V4WRu [Cmmm], -1% biaxial strain in the (001) plane | r2SCAN+D3(BJ) | volume: 13.2 Å³ per atom
trigonal CaTlO6I [P312] | rSCAN | volume: 14.1 Å³ per atom
cubic In3CrF6 [Fm-3m] | r2SCAN+U | volume: 17.6 Å³ per atom
orthorhombic RuCo3Ni2 [Amm2] | DFT-r2SCAN | volume: 11.2 Å³ per atom
trigonal ordered HfVS0.5Se3.5 [P3m1] | r2SCAN+D3(BJ) | volume: 22.4 Å³ per atom
tetragonal Si7C [I-42m], P = 10 GPa | vdW-DF2 | volume: 16.6 Å³ per atom
tetragonal CoMn2O4 [P41] | r2SCAN+U | volume: 10.8 Å³ per atom
hexagonal Zr6NiGa2 [P-62m] | DFT-r2SCAN | volume: 19.9 Å³ per atom
ZrRh2Cu [P4/mmm] | DFT-r2SCAN | volume: 14.8 Å³ per atom
hexagonal MoTaAlC [P63mc] | DFT-HSE06 | volume: 13.6 Å³ per atom
rhombohedral Ag8SF6 [R-3] | DFT-r2SCAN | volume: 15.9 Å³ per atom
InSe [R-3m] | rVV10 | volume: 31.0 Å³ per atom
orthorhombic Sr3Rh3Ga8 [Immm] | DFT-r2SCAN | volume: 19.9 Å³ per atom
trigonal Nb2InC [P-3m1] | DFT-r2SCAN | volume: 16.2 Å³ per atom
tetragonal BaSr2Ti3O9 [P4/mmm], under biaxial strain of -0.5% in the (100) plane | rigid-ion Morse (force field) | volume: 12.3 Å³ per atom
trigonal Ge3N4 [P31c] | DFT-r2SCAN | volume: 12.4 Å³ per atom
hexagonal ScNiGe [P63mc] | DFT-r2SCAN | volume: 15.5 Å³ per atom
triclinic ordered CuSnAsP0.5Sb0.5 [P1] | DFT-r2SCAN | volume: 24.3 Å³ per atom
Ba2LuTaO6 [Fm-3m] | PBE0 | volume: 14.7 Å³ per atom
orthorhombic SnSSe [Ima2], 71% unlike-species pairs, Ima2 ordering | PET-OMat-S+D3(BJ) (machine-learned potential) | volume: 30.3 Å³ per atom
Ni9ZnSb2 [P4/mmm] | DFT-r2SCAN | volume: 12.0 Å³ per atom
hexagonal BiSeCl [P63mc] | PET-OMat-S+D3(BJ) (machine-learned potential) | volume: 29.6 Å³ per atom
rhombohedral ScTiO3 [R-3] | r2SCAN+U | volume: 11.2 Å³ per atom
monoclinic Sc2Zr2Co2In5 [P2/m] | DFT-r2SCAN | volume: 20.3 Å³ per atom